crystal	symmetry	system	functional	remark	result	observed
Al16Ca5Cr2O48Si2Y7	P1	-	r2SCAN+U	-	magnetic moment per atom 0.04 Bohr magnetons per atom	-
GaO6Sc3	R-3	-	G₀W₀@r2SCAN, with spin-orbit coupling where it matters, averaged at 300 K, over all directions	-	average hole effective mass (G0W0) 4.47 mₑ	-
K2Sb4S7	C2/c	at 300 K	r2SCAN+rVV10	-	third- to second-order force ratio F3/F2 in percent at classical thermal displacements 20; 4ph percentage of the scattering rate of heat-carrying modes 13; coherence contribution to lattice thermal conductivity in percent 35	-
Ba3MgZn	Cmcm	-	r²SCAN	metallic, and in good metals electrons carry most of the heat	B/G ratio 1.45; longitudinal wave velocity 2.62 km s⁻¹; speed of sound (transverse waves) 1.57 km s⁻¹; average sound velocity 1.74 km s⁻¹; characteristic Debye temperature Θ 147 K; κ_min 0.26 W/(m·K)	-
B3O9RbZn4	P2/c	-	r²SCAN	-	mean Bader atomic volume of rubidium 26.5 Å^3; mean Bader atomic volume of zinc 10.7 Å^3; mean Bader atomic volume of boron 1.6 Å^3; mean Bader atomic volume of oxygen 15.9 Å^3	-
AsMnO6Pd	C2/c	-	r2SCAN+U	elastically unstable	crystallographic density Dx 6.06 g/cm³	-
Nb2TaZr	Fm-3m	-	SCAN	-	E_f 0.07 eV per atom	-
NbV5Mo2	I4/mmm	-	r²SCAN	-	niobium 4d occupation number per atom 4.5; barycentre of the filled part of the Nb 4d band referenced to the Fermi energy -1.98 eV; vanadium 3d occupation number per atom 3.9; barycentre of the filled part of the V 3d band referenced to the Fermi energy -1.48 eV; molybdenum 4d occupation number per atom 5.4; barycentre of the filled part of the Mo 4d band referenced to the Fermi energy -2.11 eV	-
O3ScY	Pnma	+1% [100] uniaxial strain	DD-PBE0	-	strong-absorption onset (α = 10 μm⁻¹) 6.920 eV; optical reflectivity at a wavelength of 589 nm 10.88 %; real part of the complex refractive index at 589 nm 1.984; extinction coefficient at 589 nm 0.000; real part of the complex refractive index at 193 nm 2.504; extinction coefficient at 193 nm 0.000	-
BaSrZn	F-43m	-	PET-MAD-S 1.6 (machine-learned potential)	-	minimum optical phonon frequency ω_min at the Γ point (imaginary modes negative) 86.60 1/cm	-
In2O9Sc4	P-3c1	-	HSE	-	theoretical minimum vertical gap between the valence and conduction bands 5.52 eV; theoretical band gap including spin-orbit coupling 5.36 eV	-
alpha-quartz O2Si	-	C–S defect pair (CSi–SO)	PBE0	C_Si–S_O can rearrange into a lower defect; the host may rearrange around C_Si–S_O(+2)	trap level Et − Ev (2+/+) 1.67 eV	-
Ga3Ge4Rh3	Im-3m	-	r²SCAN	-	principal plasma energy ratio ħω_p,mid/ħω_p,max 1; solar absorptance of a flat surface 45 %; luminous transmittance in daylight (10 nm film) 31 %; quasi-static Q_LSPR (−ε1/ε2) at 633 nm 0.00; optical reflectivity at a wavelength of 633 nm 46 %; reflectance difference between polarizations at 633 nm 0 points	-
zavaritskite (BiFO)	P4/nmm	-	r²SCAN	-	energy above the hull (EAH) 0.0 meV/atom; cohesive energy 3.94 eV per atom; crystallographic density Dx 9.31 g/cm³; ΔHf (incl. SOC) -1.779 eV per atom	density = 9 g/cm³ (zavaritskite, measured specific gravity)
Cl6PtRb2	Fm-3m	vacant Pt site (VPt), defect formation energy minimized over growth conditions	r2SCAN+rVV10 with HSE06 band edges	-	E_f(q = +2, EF = E_VBM) 3.81 eV; E_f(q = +1, EF = E_VBM) 4.33 eV; E_f(q = 0, EF = E_VBM) 5.22 eV; E_f(q = -1, EF = E_VBM) 7.36 eV; E_f(q = -2, EF = E_VBM) 10.10 eV; E_f(q = -3, EF = E_VBM) 14.05 eV	-
PtSe7Ta2	C2/m	-	r2SCAN with spin–orbit coupling	The undoped crystal's own electrons and holes change the coefficient by 10 μV/K or more up to 10²⁰ per cm³ at 300 K, up to 10²¹ at 600 K and up to 10²¹ at 900 K, and the second set's often at heavier doping and lower temperature too. Those values, of which some even have their sign reversed, hang on the overlap, and on giving electrons and holes the same relaxation time. r2SCAN can close a real gap. HSE06 gives these bands no gap	thermopower S (undoped, T = 300 K) -8 μV K⁻¹; thermopower S (undoped, T = 600 K) -11 μV K⁻¹; thermopower S (undoped, T = 900 K) -11 μV K⁻¹	-
Ga3GeRhY	Cmcm	-	r²SCAN	-	crystallographic density Dx 7.35 g/cm³; formation energy ΔEcp relative to the most competing phases 74 meV/atom; cohesive energy 4.30 eV per atom; N(EF) 0.26 per eV per atom	-
Fe2Ir4Rh3	C2/m	-	r²SCAN	-	unscreened plasma frequency 4.19 eV; √⟨v_F²⟩ 3.18 ×10⁵ m/s; ρ0 × λ 10.3 ×10⁻¹⁶ Ω m²; minimum plasma frequency 2.54 eV; largest intraband plasma frequency 5.84 eV; best-axis ρλ 5.79 ×10⁻¹⁶ Ω m²	-
Zr10Al6O	P-31m	-	r²SCAN	-	density of states at the Fermi level 0.83 per eV per atom	-
Ca2Cu2Zn3	C2/m	-	r²SCAN	-	rigidity modulus 27.8 GPa; Young's modulus of elasticity 72.1 GPa; Poisson's ratio 0.30; crystallographic density Dx 5.07 g/cm³; inverse volume compressibility 56.3 GPa; A^U 1.2	-
zinc-blende GaP	F-43m	O on P's site next to a vacancy of P	r²SCAN	the host may rearrange around O_P–v_P(+2); O_P–v_P can rearrange into a lower defect	metastable trap level Et − Ev (2+/+) 0.38 eV	-
α-Ga4GeO8	C2/m	electrons	r2SCAN with spin–orbit coupling	-	(S²σ/τ)_max at room temperature 2.2 ×10¹⁰ W/(m K² s); (S²σ/τ)_max at T = 600 K 6.1 ×10¹⁰ W/(m K² s); (S²σ/τ)_max at T = 900 K 11 ×10¹⁰ W/(m K² s)	-
Br2CeO2Y	P4mm	-	HSE	-	theoretical minimum vertical gap between the valence and conduction bands 3.51 eV	-
antiperovskite CSm3Tl	-	-	r²SCAN	metallic, and in good metals electrons carry most of the heat	B/G ratio 1.29; longitudinal wave velocity 4.17 km s⁻¹; speed of sound (transverse waves) 2.57 km s⁻¹; average sound velocity 2.84 km s⁻¹; characteristic Debye temperature Θ 287 K; κ_min 0.60 W/(m·K)	-